Ti3IrTe6 (space group R-3, no. 148) by DFT (r2SCAN) → d ln M/d ln V 7.06, bulk modulus 54.5 GPa
Ni3Cu (space group Cmmm, no. 65) by DFT (r2SCAN) → d ln M/d ln V 1.14, bulk modulus 204 GPa
chromium monoarsenide (CrAs) (space group P6_3/mmc, no. 194) by DFT (r2SCAN) → d ln M/d ln V 0.79, bulk modulus 102 GPa
BaLa2Co (space group P-3m1, no. 164) by DFT (r2SCAN) → d ln M/d ln V -0.08, bulk modulus 20.0 GPa
CrZrSbO6 (space group P4_2nm, no. 102) by r2SCAN+U → d ln M/d ln V 0.20, bulk modulus 211 GPa
MnAuGa (space group P-6m2) by DFT (r2SCAN) → d ln M/d ln V 0.40, bulk modulus 97.4 GPa
Co12P7 (space group P-6) by DFT (r2SCAN) → d ln M/d ln V 2.19, bulk modulus 215 GPa
Ni6AlSb (space group P4/mmm) by DFT (r2SCAN) → d ln M/d ln V 4.56, bulk modulus 195 GPa
MgCoSn (space group Pnma, no. 62) by DFT (r2SCAN) → d ln M/d ln V 2.84, bulk modulus 69.2 GPa
FeCoSi2 (space group Cm, no. 8) by DFT (r2SCAN) → d ln M/d ln V 3.60, bulk modulus 232 GPa
Zr3FeZn2 (space group P4/mmm) by DFT (r2SCAN) → d ln M/d ln V 2.69, bulk modulus 111 GPa
Y8Ti (space group I4/mmm) by DFT (r2SCAN) → d ln M/d ln V 2.31, bulk modulus 38.2 GPa
Sc4CoNi3 (space group P4/mmm, no. 123) by DFT (r2SCAN) → d ln M/d ln V 2.08, bulk modulus 111 GPa
Ba3Rh2HfO9 (space group P-3m1, no. 164) by DFT (r2SCAN) → d ln M/d ln V 0.11, bulk modulus 172 GPa
CuOF2 (space group C2/m, no. 12) by r2SCAN+rVV10 → d ln M/d ln V 0.08, bulk modulus 19.7 GPa
BaScO3 (space group Pm-3m, no. 221) by DFT (r2SCAN) → d ln M/d ln V 0.28, bulk modulus 126 GPa
V2Mo3Cr2 (space group C2/m, no. 12) by DFT (r2SCAN) → d ln M/d ln V 4.04, bulk modulus 174 GPa
MnAgZn (space group P4/nmm, no. 129) by DFT (r2SCAN) → d ln M/d ln V 0.70, bulk modulus 94.1 GPa
Co2RhSi2 (space group P4/mbm) by DFT (r2SCAN) → d ln M/d ln V 3.53, bulk modulus 237 GPa
Ti2VGa3 (space group Immm, no. 71) by DFT (r2SCAN) → d ln M/d ln V 6.51, bulk modulus 119 GPa
Ni7Ga3 (space group C2/m, no. 12) by DFT (r2SCAN) → d ln M/d ln V 5.26, bulk modulus 196 GPa
Mn2TiV3(PO4)6 (space group P1, no. 1) by r2SCAN+U → d ln M/d ln V 0.13, bulk modulus 140 GPa
MnAgAu2 (space group P4/mmm) by DFT (r2SCAN) → d ln M/d ln V 0.25, bulk modulus 119 GPa
ordered Hf0.25Ti0.75Mn (space group P4/mmm, no. 123) by DFT (r2SCAN) → d ln M/d ln V 1.62
Ti6CoAs2 (space group P-62m, no. 189) by DFT (r2SCAN) → d ln M/d ln V 7.91, bulk modulus 144 GPa
Mg2Co3Ni (space group R-3m) by DFT (r2SCAN) → d ln M/d ln V 0.67, bulk modulus 123 GPa
BaLaMn2Se5 (space group P4/mmm, no. 123) by r2SCAN+rVV10 → d ln M/d ln V 0.29, bulk modulus 50.0 GPa
Mn7SnN2 (space group P4/mmm) by DFT (r2SCAN) → d ln M/d ln V 0.74, bulk modulus 104 GPa
Ni3Rh3Ga2 (space group Pmmm, no. 47) by DFT (r2SCAN) → d ln M/d ln V 2.20, bulk modulus 207 GPa
Zr5Fe4Co (space group P4/mmm, no. 123) by DFT (r2SCAN) → d ln M/d ln V 2.51, bulk modulus 132 GPa
La3Co4Ge4 (space group I-43m) by DFT (r2SCAN) → d ln M/d ln V 2.42, bulk modulus 95.6 GPa
Fe3Al4 (space group C2/m, no. 12) by DFT (r2SCAN) → d ln M/d ln V 0.94, bulk modulus 131 GPa